Calculated properties

[SOGGA] cesium scandium sulfide CsScS2 in P63/mmc, No. 194, (11-20)-oriented surface, 5.7 Å film: E_vac − E_CBM = 2.26 eV
[DFT (r2SCAN)] bismuth oxide Bi4O7 in P-1, No. 2, (110)-oriented surface, outermost layer Bi, subsurface O, from the bulk band edges: E_vac − E_CBM = 3.61 eV
[r2SCAN+D3(BJ)] barium zinc titanium selenide BaZnTiSe4 in P4/nbm, No. 125, (100)-oriented surface, 16.3 Å film: E_vac − E_CBM = 4.13 eV
[hybrid DFT (HSE06)] rubidium silver selenide RbAg3Se2 in C2/m, No. 12, (110)-oriented surface, 8.3 Å film: E_vac − E_CBM = 2.50 eV
[rVV10] chromium gallium selenide CrGaSe3 in Cmc21, No. 36, two-dimensional structure, 2 layers: E_vac − E_CBM = 4.97 eV
[DFT-PBEsol] CdHg2Se2Te(100) in Cmc21, No. 36, 6.6 Å film: E_vac − E_CBM = 4.12 eV
[hybrid DFT (HSE06)] silver manganese tin sulfide AgMnSnS4 in Imma, No. 74, (001)-oriented surface, outermost layer 2 S, subsurface 2 Sn, from the bulk band edges: E_vac − E_CBM = 5.76 eV
[DFT (r2SCAN)] YPdAs in P63mc, (11-20) surface, 6.4 Å film: E_vac − E_CBM = 3.97 eV
[DFT (LDA)] cesium potassium sodium phosphide CsKNaP in P-3m1, No. 164, (10-10)-oriented surface, 9.0 Å film: E_vac − E_CBM = 1.04 eV
[r2SCAN+U] LiMnPO4(011) in Cmcm, No. 63, outermost layer Li, subsurface 4 O, P and 2 Mn, from the bulk band edges: E_vac − E_CBM = 0.87 eV
[r2SCAN+rVV10] BaMg2Bi2 intermetallic in P-3m1, No. 164, (0001)-oriented surface, outermost layer half a layer of Ba, subsurface Bi, from the bulk band edges (remark: The ionisation energy lies outside the usual range, so it may be wrong): E_vac − E_CBM = 0.67 eV
[hybrid DFT (HSE06)] calcium iridium phosphide CaIr2P2 in P3221, No. 154, (10-10)-oriented surface, outermost layer P, subsurface Ir, from the bulk band edges: E_vac − E_CBM = 4.26 eV
[hybrid DFT (HSE06)] sodium calcium phosphide NaCaP in F-43m, No. 216, (110)-oriented surface, 19.0 Å film: E_vac − E_CBM = 2.23 eV
[DFT (r2SCAN)] β-MoO3(102), outermost layer O, subsurface MoO, from the bulk band edges: E_vac − E_CBM = 6.35 eV; vs observed: MoO3 (Pnma): surface electron affinity 6.4 eV
[hybrid DFT (HSE06)] silver mercury aluminum telluride AgHg2AlTe4 in I-42m, No. 121, (001)-oriented surface, outermost layer half a layer of Hg, subsurface 2 Te, from the bulk band edges: E_vac − E_CBM = 4.31 eV
[DFT (r2SCAN)] HPbOI, two-dimensional structure: E_vac − E_CBM = 2.92 eV